Computed values

SrCaCo(PO4)2 (space group P-1) / r²SCAN+U / Ca quadrupolar coupling magnitude: 2.36 MHz / highest Ca NQR frequency: 0.474 MHz / Vzz at the Co nucleus: -6.84 ×10²¹ V/m² / EFG asymmetry (Co): 0.28 / Co quadrupolar coupling magnitude: 69.4 MHz / highest Co NQR frequency: 14.8 MHz
rutile SnO2 (space group P42/mnm), +4.5% shear strain between [100] and [001] / HSE06 / calculated energy gap: 2.8 eV [lab value: unstrained SnO2 (P42/mnm): band gap = 3.47 eV (298 K)]
ScZrIn₂ (space group P4/mmm, #123) / r²SCAN (remark: metallic, and in good metals electrons carry most of the heat) / Pugh's ratio B/G: 1.71 / longitudinal wave velocity: 4.69 km s⁻¹ / shear wave velocity: 2.68 km s⁻¹ / average elastic wave velocity vm: 2.98 km s⁻¹ / ΘD: 316 K / glass limit of κ_lat: 0.71 W/m-K
CrIr3 (space group Pm-3m), +2% uniaxial strain along [111] / r²SCAN (remark: without LO-TO splitting) / maximum zone-center phonon frequency (no LO-TO splitting): 201 cm^-1
YCu₂Ge (space group Cmcm, #63) / r²SCAN / imaginary dielectric function ε2 (interband only) at 3 eV: 14 / imaginary dielectric function ε2 (interband only) at 5 eV: 7.7
Ti₂Ni₂Pt (space group P4/mbm, #127) / r²SCAN / ε′(633 nm): 9.6 / ε″(633 nm): 19
(112̄0) Pd₂AgCuIn surface (space group R3m, #160), thickness t = 7.2 Å / HSE06 (remark: doubtful) / electronic DOS in a window of about ±0.2 eV centered on the Fermi energy: 0.337 states/eV per atom
HfAuIn (space group F4̄3m, #216) / r²SCAN / formation enthalpy: -0.5 eV atom⁻¹
La₂YMgN (space group P4/mmm, #123) / r²SCAN+rVV10 / ρλ product along the least favorable axis: 20.4 ×10⁻¹⁶ Ω m²
delafossite copper indium oxide / HSE06+D3 (remark: the highest polar mode's) / TO(Γ) frequency: 635 cm^-1
LiSrMgAu₂ (space group I4̄m2, #119) / r²SCAN / reflectance trough wavelength: 700 nm / reflectance at the dip: 66 %
iron phosphate (space group Pna2₁, #33) / r²SCAN+U / vibrational Helmholtz energy A_vib at 50 K: 90 meV atom⁻¹ / vibrational Helmholtz energy A_vib at 100 K: 87 meV atom⁻¹ / vibrational Helmholtz energy A_vib at 200 K: 77 meV atom⁻¹ / vibrational Helmholtz energy A_vib at 298 K: 61 meV atom⁻¹ / vibrational Helmholtz energy A_vib at 600 K: -21 meV atom⁻¹ / vibrational Helmholtz energy A_vib at 1000 K: -180 meV atom⁻¹
LiBrO3 (space group P21) / r²SCAN+rVV10 / formation enthalpy: -0.6 eV atom⁻¹ [lab value: LiBrO3 (phase not stated): formation enthalpy = -356.5 kJ/mol (single crystal)]
Gd3(BO3)S3 (space group P-1) / r²SCAN shifted to the HSE06 gap / static refractive index n(0): 2.33 / electronic contribution to the dielectric constant: 5.44 / 589 nm refractive index: 2.45 / long-wavelength birefringence: 0.057 / optical birefringence at 589 nm: 0.075 / direct absorption onset at α = 1 μm⁻¹: 2.90 eV
CaNiGa₄ (space group Cmcm, #63) / r²SCAN / formation enthalpy: -0.4 eV atom⁻¹
YCuF5 (space group C2/c) / HSE06 / calculated smallest valence-to-conduction band separation at the same k-point: 5.05 eV
V5Se4 (space group C2/m), dilute Te solute / r²SCAN (remark: it replaces Se) / E_sol at the solubility limit: 0.05 eV / volume change: 6.0 Å³ per solute atom
barium zinc fluoride (space group Cmc2₁, #36), F 1s XPS peak / HSE06 / electron binding energy with the valence band edge Ev taken as zero: 679.67 eV
Mg₃Ga₂S₆ (space group R3, #146) / r²SCAN+rVV10 with the gap of HSE06, with independent particles / max. principal optical refractive index extrapolated to zero photon energy: 2.12 / oscillator energy in the single-oscillator model of refractive index dispersion: 7.2 eV
Ti5Mo4Zn (space group P4/mmm) / r²SCAN / DOS at the Fermi level: 1.38 per eV per atom
a-S-Te-Ge (42 at.% Te and 8 at.% Ge, balance S) / r²SCAN+rVV10 (remark: a learned potential made the glass) / phonon heat capacity Cv(100 K) in the harmonic approximation: 0.217 J/g·K / phonon heat capacity Cv(150 K) in the harmonic approximation: 0.259 J/g·K / phonon heat capacity Cv(200 K) in the harmonic approximation: 0.283 J/g·K / phonon heat capacity Cv(250 K) in the harmonic approximation: 0.298 J/g·K / phonon heat capacity Cv(300 K) in the harmonic approximation: 0.306 J/g·K / phonon heat capacity Cv(400 K) in the harmonic approximation: 0.316 J/g·K
Cs2Rb2V2O7 (space group C2/m) / r²SCAN / volume: 20 A^3/atom
(1 1 0) L21 TiPd₂In surface, thickness t = 6.7 Å / PET-OMat-S (machine-learned potential) / surface energy σ: 1.2 J/m^2
Cs3AsS4 (space group Pnma), As on S's site, site 8d at 0.17 0.59 0.96, in the growth that favours it most / r²SCAN+rVV10 with HSE06 band edges / formation energy E_f of the defect with charge +2 for a Fermi level at the top of the valence band: -0.06 eV / formation energy E_f of the defect with charge +1 for a Fermi level at the top of the valence band: 0.13 eV / formation energy E_f of the defect with charge 0 for a Fermi level at the top of the valence band: 1.39 eV / formation energy E_f of the defect with charge -1 for a Fermi level at the top of the valence band: 3.58 eV
Fe₂RhPt (space group Cmmm, #65) / r²SCAN / shear modulus: 95.8 GPa / Young's modulus: 250 GPa / Poisson ratio: 0.31 / ρ: 12.6 g/cm3 / B: 214 GPa / universal anisotropy: 1.0
Ra₃Al₃N₅ (space group C2/c, #15) / r²SCAN / calculated energy gap: 1.8 eV
HfPt3 on diamond(001) / r²SCAN with HSE06 band edges (remark: this method failed its lab check) / n-type Schottky barrier: 4.30 eV / p-type Schottky barrier: 1.00 eV
TiCuPtAl (space group F-43m) / EAM (force field) / lowest optical-branch frequency at the BZ center (negative for an imaginary mode): 120.6 cm^-1
BaPt2 (space group Fd-3m) / r²SCAN, with independent particles / film extinction coefficient at 365 nm: 2.09 / 365 nm refractive index (RI) of the film: 2.59
chromia (space group R3̄c, #167) / r²SCAN+U / net magnetization: 0.0 μB per atom
TlYTe₂ (space group R3̄m, #166) / r²SCAN+rVV10 / volume: 34 A^3/atom
MoSi2-type Au₂Al (space group I4/mmm, #139) / r²SCAN / second-order elastic constant C11: 163 GPa / second-order elastic constant C12: 139 GPa / second-order elastic constant C13: 136 GPa / second-order elastic constant C33: 213 GPa / second-order elastic constant C44: 47.9 GPa / second-order elastic constant C66: 32.5 GPa